IrAl₃ [Cmcm] / DFT (r2SCAN) / unit-cell volume: 238.7 Å³ / number of atoms in the cell: 16
Gd2AsI2 [P-3m1] / r²SCAN+rVV10 / unit-cell volume (Z = 1): 161.4 Å³